{"compound": "strontium iron oxide Sr2FeO4", "space_group": "Cmce, orthorhombic", "method": "r2SCANh", "r²SCANh bandgap Eg [eV]": 0.99, "Eg,dir − Eg (r2SCANh) [eV]": 0.06}